First-principles data

Ta5Si3 in contact with ZnO (0001)
functional: DFT-r2SCAN
γ_int: 0.35 J/m^2

HfSi on Si(111), with segregated H
functional: DFT-r2SCAN
γ_int: 1.06 J/m^2

HfSn in contact with AlGaSb2 (110)
functional: DFT-r2SCAN
γ_int: 1.03 J/m^2

Cu2Sb in contact with 4H-SiC (0001)
functional: DFT-r2SCAN
γ_int: 1.69 J/m^2

Y on InGaP2(110)
functional: DFT-r2SCAN
γ_int: -3.72 J/m^2

YSi in contact with Ge (100)
functional: DFT-r2SCAN
γ_int: -0.0648 J/m^2

HfOs in contact with Si (100)
functional: DFT-r2SCAN
γ_int: 0.99 J/m^2

NiSi on Si(001), with segregated Be
functional: DFT-r2SCAN
γ_int: 1.33 J/m^2

Au on Cd2SeTe(001)
functional: DFT-r2SCAN
γ_int: 0.61 J/m^2

Sc in contact with ZnTe (001)
functional: DFT-r2SCAN
γ_int: -1.19 J/m^2

YZn3 in contact with GaP (100)
functional: DFT-r2SCAN
γ_int: 0.05 J/m^2

RhGa on 4H-SiC(0001)
functional: DFT-r2SCAN
γ_int: 1.52 J/m^2